Computed values

Calculations on InNaSi$_{2}$O$_{6}$ pyroxene with DFT (r2SCAN) yield a cell volume of 466.0 Å³ and a number of formula units Z of 4.